Formula, Space group, Method, Result
Ag2Cr3SbS8, R-3m, r2SCAN, shear modulus 32.4 GPa; Young's modulus 86.1 GPa; Poisson ratio 0.33; density 4.53 g/cm³; hydrostatic bulk modulus 83.0 GPa; universal anisotropy index 0.45
ScCo3Al2, P-3m1, r2SCAN, shear modulus 95.5 GPa; Young's modulus 231 GPa; Poisson ratio 0.21; density 6.07 g/cm³; hydrostatic bulk modulus 134 GPa; universal anisotropy index 0.26
Au₈Mn, "I4/mmm, #139", r2SCAN, shear modulus 17 GPa; Young's modulus 49 GPa
Ca3Pd7Ag2, R-3m, r2SCAN, shear modulus 38.0 GPa; Young's modulus 102 GPa; Poisson ratio 0.34; density 7.95 g/cm³; hydrostatic bulk modulus 106 GPa; universal anisotropy index 0.60
AlGa₂Hf₂, "Fdd2, #43", r2SCAN, shear modulus 78.9 GPa; Young's modulus 197 GPa; Poisson ratio 0.25; density 9.95 g/cm³; hydrostatic bulk modulus 130 GPa; universal anisotropy index 0.10
Y₄SbS₃, "Cmmm, #65", r2SCAN, shear modulus 51.2 GPa; Young's modulus 128 GPa; Poisson ratio 0.25; density 5.11 g/cm³; hydrostatic bulk modulus 86.8 GPa; universal anisotropy index 1.3
Ta6CrAl, Pm-3, r2SCAN, shear modulus 92.0 GPa; Young's modulus 237 GPa; Poisson ratio 0.29; density 14.1 g/cm³; hydrostatic bulk modulus 186 GPa; universal anisotropy index 0.15
ZnRh₂Mo, "P4/mmm, #123", r2SCAN, shear modulus 113 GPa; Young's modulus 293 GPa; Poisson ratio 0.29; density 10.9 g/cm³; hydrostatic bulk modulus 232 GPa; universal anisotropy index 0.52
AgLa₂O₂, "I4/mmm, #139", r2SCAN, shear modulus 21.9 GPa; Young's modulus 58.7 GPa; Poisson ratio 0.34; density 6.31 g/cm³; hydrostatic bulk modulus 60.4 GPa; universal anisotropy index 4.1
Zn₂SiTe₄, "I-42m, #121", r2SCAN+rVV10, shear modulus 20.5 GPa; Young's modulus 51.6 GPa; Poisson ratio 0.26; density 5.33 g/cm³; hydrostatic bulk modulus 35.7 GPa; universal anisotropy index 1.3
TaScLa₂O₇, "Imma, #74", r2SCAN, shear modulus 89.8 GPa; Young's modulus 229 GPa; Poisson ratio 0.28; density 6.73 g/cm³; hydrostatic bulk modulus 170 GPa; universal anisotropy index 0.04
BaCrSe2F, P21/m, r2SCAN, shear modulus 28.1 GPa; Young's modulus 72.1 GPa; Poisson ratio 0.28; density 5.28 g/cm³; hydrostatic bulk modulus 53.7 GPa; universal anisotropy index 0.43
AlGaMn, "P4/nmm, #129", r2SCAN, shear modulus 53 GPa; Young's modulus 137 GPa
ZnRh₂Co, "P4/mmm, #123", r2SCAN, shear modulus 85.5 GPa; Young's modulus 225 GPa; Poisson ratio 0.32; density 10.4 g/cm³; hydrostatic bulk modulus 207 GPa; universal anisotropy index 0.95
AuLaBaSe₂S, "Cmcm, #63", r2SCAN+rVV10, shear modulus 28.5 GPa; Young's modulus 72.6 GPa; Poisson ratio 0.27; density 6.79 g/cm³; hydrostatic bulk modulus 52.6 GPa; universal anisotropy index 0.33
Mg4In15Ga, P4/mmm, r2SCAN, shear modulus 9.8 GPa; Young's modulus 27.3 GPa; Poisson ratio 0.40; density 6.45 g/cm³; hydrostatic bulk modulus 45.2 GPa; universal anisotropy index 0.00